DFT results

With r2SCAN, we obtain for LaAu2 [No. 74] a unit cell volume (Z = 4) of 290.8 Å³ and a volume per atom of 24.23 Å³.
Calculations on MgHf18N12S15 [No. 8] with r2SCAN yield a unit cell volume (92 atoms) of 1480 Å³.
Calculations on Ti5VC3N3 [No. 156] with GFN1-xTB (tight binding) yield a unit cell volume (12 atoms) of 109.5 Å³.
Calculations on Zr6FeTe2 [No. 189] with r2SCAN yield a unit cell volume of 190.5 Å³ and a number of atoms in the cell of 9.
Calculations on nickel orthoborate [No. 58] with r²SCAN+U yield a unit cell volume (22 atoms) of 200.9 Å³ and a volume per atom of 9.130 Å³.
With MACE-MPA-0 (machine-learned potential), we obtain for SrZrAg2Ga2 [No. 44] a unit cell volume of 262.9 Å³ and a number of atoms in the cell of 12.
With r²SCAN+rVV10, we obtain for CsNiUS3 [No. 63] a unit cell volume of 601.9 Å³, a number of atoms in the cell of 24 and a volume per atom of 25.08 Å³.
With r2SCAN, we obtain for Mn2ZnAs2 [No. 10] a unit cell volume of 203.6 Å³ and a number of formula units Z of 2.